Nb7As4 (C2/m) / r2SCAN / K0 190 GPa
Si26.1Al11.7O47.3N14.9 glass / HSE06 (remark: a learned potential made the glass) / theoretical band gap (tail states included) 4.818 eV